Simulation summary

Compound  Symmetry  Theory  Reflectivity for light of wavelength 450 nm [%]  Reflectivity for light of wavelength 550 nm [%]  Reflectivity for light of wavelength 633 nm [%]  Reflectivity for light of wavelength 650 nm [%]
tetragonal Pd6AuAl  #123  r2SCAN meta-GGA  57  61  64  65